Computed values

With revTPSS, we obtain for SrO [P-3m1] a unit cell volume of 380.2 Å³ and a number of atoms in the cell of 22.
With r²SCAN, we obtain for Ho₂OSeF₂ [P6₃/m] a unit-cell volume of 559.4 Å³, a number of formula units Z of 6 and a volume per atom of 15.54 Å³.
With r2SCAN+rVV10, we obtain for SrSnSb [Cmcm] a unit cell volume of 408.0 Å³ and a number of formula units Z of 4.
With r2SCAN+rVV10, we obtain for In4SnTe3 [I4/mcm] a unit cell volume of 954.9 Å³ and a number of formula units Z of 4.
With r²SCAN, we obtain for CaNiMnGe₂ [I4̄m2] a cell volume of 174.1 Å³, a number of atoms in the cell of 10 and a volume per atom of 17.41 Å³.
Calculations on KRh₂P₂ [I4/mmm] with SevenNet-0 (machine-learned potential) yield a cell volume (10 atoms) of 208.3 Å³ and a volume per atom of 20.83 Å³.
Calculations on CrMn2Pd [Cmcm] with r²SCAN yield a unit cell volume (Z = 4) of 235.7 Å³ and a volume per atom of 14.73 Å³.
With LDA, we obtain for TiSi2O6 [C222] a unit cell volume (Z = 2) of 274.1 Å³ and a volume per atom of 15.23 Å³.
With r²SCAN, we obtain for Li₄BeTeBr₄ [P3m1] a conventional cell volume (10 atoms) of 244.4 Å³.
With rev-vdW-DF2, we obtain for Nb₂AuC [R3m] a volume of the conventional unit cell (hexagonal axes, 12 atoms) of 180.2 Å³.
With PBEsol, we obtain for LiHfRhPb [F4̄3m] a unit cell volume (Z = 4) of 269.8 Å³ and a volume per atom of 16.87 Å³.
Calculations on BaTiO₃ [Pm3̄m] with SevenNet-0 (machine-learned potential) yield a unit cell volume (5 atoms) of 65.71 Å³.
Calculations on Zn₂N [P4₂/mnm] with r²SCAN yield a unit cell volume of 75.74 Å³ and a number of atoms in the cell of 6.
With PBEsol, we obtain for HfRhPt [P6₃/mmc] a unit-cell volume of 96.14 Å³, a number of atoms in the cell of 6 and a volume per atom of 16.02 Å³.
Calculations on InScY₄N₆ [P6̄m2] with PBEsol yield a unit cell volume (12 atoms) of 190.3 Å³.
Calculations on FePtNi [P3m1] with PBEsol yield a unit-cell volume (Z = 1) of 37.80 Å³.
With r²SCAN, we obtain for BaAc2CdO5 [I4/mcm] a unit-cell volume (36 atoms) of 633.2 Å³ and a volume per atom of 17.59 Å³.
Calculations on Zr3WSSe7 [Pm] with GFN1-xTB (tight binding) (remark: doubtful: it relaxed to a cell whose proportions differ from the given one's by over 8%) yield a unit cell volume of 266.5 Å³, a number of formula units Z of 1 and a volume per atom of 22.21 Å³.
Calculations on In₂BiSbO₈ [Immm] with r²SCAN yield a conventional cell volume of 308.7 Å³, a number of atoms in the cell of 24 and a volume per atom of 12.86 Å³.
Calculations on C₁₂H₁₄Cl₂N₂O₈ [P1̄] with SevenNet-l3i5+D3(BJ) (machine-learned potential) yield a conventional cell volume of 354.6 Å³, a number of formula units Z of 1 and a volume per atom of 9.332 Å³.
With PBEsol, we obtain for Na₂Hg₂CaBi₂ [R3̄m] a unit cell volume (hexagonal axes) of 614.9 Å³, a number of atoms in the cell of 21 and a volume per atom of 29.28 Å³.
With r²SCAN, we obtain for CaAuAs [P6₃/mmc] a conventional cell volume (Z = 2) of 134.2 Å³.
With HSE06, we obtain for YZrAs [I4/mmm] a unit cell volume (Z = 4) of 263.2 Å³.
With r2SCAN+rVV10, we obtain for K₂Pb₂Te₂Se [C2/m] a conventional cell volume (Z = 2) of 546.7 Å³.